Computed values

With HSE06, we obtain for NbVSe4 (No. 10) a computed band gap of 0.00 eV.
Calculations on perovskite SmCrO3(100) with r²SCAN+U yield a surface formation energy of 1.73 J m⁻².